First-principles data

tetragonal potassium strontium tantalum oxide (KSrTaO₄) (I4mm)
functional: DFT-r2SCAN
hole self-trapping energy: 0.84 eV
depth of the self-trapped hole's level: 2.36 eV

KTeF5 (P4/nmm)
functional: r2SCAN+rVV10
hole self-trapping energy: 1.08 eV
depth of the self-trapped hole's level: 3.95 eV

SrO2 (I4/mmm)
functional: DFT-r2SCAN
hole self-trapping energy: 1.02 eV
depth of the self-trapped hole's level: 2.88 eV

cubic K₂SiCl₆ (Fm3̄m)
functional: r2SCAN+rVV10
hole self-trapping energy: 0.59 eV
depth of the self-trapped hole's level: 2.15 eV

orthorhombic lead tin fluoride (PbSnF₈) (Cmmm)
functional: r2SCAN+rVV10
hole self-trapping energy: 1.45 eV
depth of the self-trapped hole's level: 3.23 eV

orthorhombic potassium chloride (KCl₃) (Pnnm)
functional: r2SCAN+rVV10
hole self-trapping energy: 0.79 eV
depth of the self-trapped hole's level: 2.45 eV
hole hopping barrier: 0.07 eV

tetragonal CsBr₂F (P4/mmm)
functional: DFT-r2SCAN
hole self-trapping energy: 0.75 eV
depth of the self-trapped hole's level: 1.92 eV

γ-LiBO₂
functional: DFT-r2SCAN
hole self-trapping energy: 0.89 eV
depth of the self-trapped hole's level: 2.55 eV

monoclinic NaTl₂PO₄ (P2₁/m)
functional: DFT-r2SCAN
hole self-trapping energy: 0.61 eV
depth of the self-trapped hole's level: 1.91 eV

KH2PO4 (Fdd2)
functional: DFT-r2SCAN
hole self-trapping energy: 1.74 eV
depth of the self-trapped hole's level: 3.70 eV

LaAgO2 (R-3m)
functional: DFT-r2SCAN
hole self-trapping energy: 0.35 eV
depth of the self-trapped hole's level: 1.03 eV